Ag2FeF8 [P-3m1] by r2SCAN+U => distance between the nearest iron and fluorine atoms 1.85 angstrom, distance between the nearest silver and fluorine atoms 2.07 angstrom
Sc₃RhAl₃Si₂ [P6̄2m, no. 189] by r²SCAN => distance between the nearest aluminum and silicon atoms 2.56 angstrom, distance between the nearest rhodium and aluminum atoms 2.57 angstrom, distance between the nearest scandium and rhodium atoms 2.76 angstrom
MgAuIn [P6̄2m, no. 189] by r²SCAN => distance between the nearest gold and indium atoms 2.79 angstrom, distance between the nearest magnesium and gold atoms 2.96 angstrom
Ba₃Sr₂Cl₁₀ [R3̄m, no. 166] by r2SCAN+rVV10 => distance between the nearest strontium and chlorine atoms 2.95 angstrom, distance between the nearest barium and chlorine atoms 3.13 angstrom
AgZnGa [C2/m] by r²SCAN => distance between the nearest zinc and gallium atoms 2.55 angstrom, distance between the nearest silver and zinc atoms 2.71 angstrom
InSnSeI [P3m1, no. 156] by r2SCAN+rVV10 => distance between the nearest tin and selenium atoms 2.85 angstrom, distance between the nearest indium and iodine atoms 3.31 angstrom
C₄H₄N₂O₃ [P2₁/c, no. 14] by r2SCAN+rVV10 => distance between the nearest hydrogen and nitrogen atoms 1.02 angstrom, distance between the nearest carbon and hydrogen atoms 1.09 angstrom, distance between the nearest carbon and oxygen atoms 1.22 angstrom
La₁₀Ge₃P₃ [P6̄2m, no. 189] by r²SCAN => distance between the nearest lanthanum and phosphorus atoms 2.99 angstrom, distance between the nearest lanthanum and germanium atoms 3.04 angstrom, La–La nearest-neighbor distance 3.09 angstrom
La2Fe [Pnma] by r²SCAN => distance between the nearest lanthanum and iron atoms 2.80 angstrom
Ta₆Ru₅Pt [Immm, no. 71] by r²SCAN => distance between the nearest tantalum and ruthenium atoms 2.69 angstrom, distance between the nearest tantalum and platinum atoms 2.80 angstrom
ZrNb2Ru [Immm] by r²SCAN => distance between the nearest zirconium and ruthenium atoms 2.78 angstrom, Nb–Nb nearest-neighbor distance 2.79 angstrom
ZrCrSi [P4/nmm, no. 129] by r²SCAN => distance between the nearest chromium and silicon atoms 2.57 angstrom, distance between the nearest zirconium and silicon atoms 2.76 angstrom